Task: estimate the r2SCAN+rVV10 result for Ca(SCN)2 (No. 14).
Answer: static dielectric constant κ 7

Task: estimate the PBE result for wurtzite BN.
Answer: static dielectric constant κ 7
Experiment gives BN (cubic) a static permittivity of 7.1 (polycrystal, 298 K, hot-pressed compact of crystallites, infrared reflectivity oscillator analysis).

Task: estimate the PBEsol result for ordered AlP0.25As0.75 (No. 25) (remark: doubtful).
Answer: static dielectric constant κ 11

Task: estimate the r2SCAN result for Li3VS4 (No. 215).
Answer: static dielectric constant κ 4

Q: What does PBEsol give for TiSiC2 (No. 186) (remark: doubtful)?
A: The static dielectric constant κ is 24.

Task: estimate the PBEsol result for Al6P5As (No. 156) ((0001)-plane biaxial strain: +1%).
Answer: static dielectric constant κ 11

Task: estimate the r2SCAN result for olivine-type MgAl2S4.
Answer: static dielectric constant κ 10

Q: What does PBEsol give for β-NaN3?
A: The static dielectric constant κ is 5.
Experiment gives it a static permittivity of 6.4.

Q: What does r2SCAN+rVV10 give for tetragonal AgI?
A: The static dielectric constant κ is 8.
In experiments on AgI (sphalerite, F-43m), the static permittivity is 10.

Q: What does PBEsol give for ordered Sn0.25Si0.75C (No. 215) (pressure: 8 GPa)?
A: The static dielectric constant κ is 11.

Q: What does r2SCAN give for KMgBO3 (No. 198)?
A: The static dielectric constant κ is 6.

Task: estimate the PBE+D3(BJ) result for 6H-SiC (No. 186) (initial space group P63mc, form 2).
Answer: static dielectric constant κ 10
Experiment gives it a static permittivity of 10.2 (α, 6H).

Q: What does PBEsol give for minrecordite CaZnC2O6?
A: The static dielectric constant κ is 10.

Task: estimate the PBEsol result for CdTe (pressure: 3 GPa) (remark: doubtful).
Answer: static dielectric constant κ 11
Measurements on CdTe (zincblende, F-43m) at ambient pressure find a static permittivity of 10.3 (low frequency).

Q: What does PBE give for GaAlP2 (P3m1) (+1.5% uniaxial strain along [11-20], other dimensions held)?
A: The static dielectric constant κ is 12.

Task: estimate the PBEsol result for BaTiO3 (No. 221) (keeping the SrTiO3 lattice).
Answer: static dielectric constant κ 292
Experiment gives unstrained BaTiO3 (cubic, Pm-3m) a static permittivity of 1610 (448 K, at 1 MHz).